Crystal; Space group; Method; Electronic density of states at the Fermi level N(EF) [per eV per atom]
intermetallic MgTi5In2; Amm2, No. 38; DFT (r2SCAN); 0.47